Simulation summary

Hf-Ti-Pd compound Hf3TiPd2 [#99] by PET-OMat-S (machine-learned potential) -> lowest optical phonon at the zone centre (negative if imaginary) 60.04 cm⁻¹
La2Zn2AsSbO2 [P4mm], +0.8% biaxial strain in the (001) plane by GAM -> lowest optical phonon at the zone centre (negative if imaginary) 38.14 cm⁻¹
AgInSe2 (silver indium selenide) [#166], under biaxial strain of -0.75% in the (11-20) plane by MACE-MPA-0 (machine-learned potential) -> lowest optical phonon at the zone centre (negative if imaginary) 48.01 cm⁻¹
PtCd5 [P-62m] by GGA-PBEsol -> lowest optical phonon at the zone centre (negative if imaginary) 69.90 cm⁻¹, resistivity from phonons at 300 K (in the basal plane) 8.305 μΩ cm, resistivity from phonons at 300 K (along c) 6.880 μΩ cm, electron-phonon coupling constant λ 0.336, electrons' mean free path at 300 K 14.36 nm